First-principles data

## RbAgMoBr6 in C2/c
r2SCAN+U+rVV10 results
formation energy: -0.91 eV/atom

## BaV10O17 in C2/c
r2SCAN+U results
formation energy: -2.61 eV/atom

## SnPt3S4Se4 in P3m1
DFT-LDA results
remark: doubtful: it includes the strain energy of another functional's geometry
formation energy: -0.45 eV/atom

## Ce2ONSe in P3m1
r²SCAN results
formation energy: -2.61 eV/atom

## La2Cu3AuGa4 in P-4m2
r²SCAN results
formation energy: -0.55 eV/atom

## HgHfS2 in R3m
r2SCAN+rVV10 results
formation energy: -1.31 eV/atom

## LaMgSnH in P4/nmm
r²SCAN results
formation energy: -0.73 eV/atom

## AsSe2S3F in P1
r2SCAN+D3(BJ) results
formation energy: -0.40 eV/atom

## SrCaY2Co2Ru2Si4 in P2221
r²SCAN results
formation energy: -0.66 eV/atom

## BiAl2S4 in P4/nnc
r2SCANh results
formation energy: -1.05 eV/atom

## La3Sn in Pm-3m
r²SCAN results
formation energy: -0.56 eV/atom

## CaPdGa2Ge in I4mm
SOGGA11 results
formation energy: -0.69 eV/atom

## Nb2Mo4Ge3C3 in C2/c
r²SCAN results
formation energy: -0.26 eV/atom

## SrPd3Ge2 in Imma
r²SCAN results
formation energy: -0.69 eV/atom

## V2CAs in P6_3/mmc
BEEF-vdW results
formation energy: -0.49 eV/atom

## Ta3Ru4Zn in P4/mmm
r²SCAN results
formation energy: -0.46 eV/atom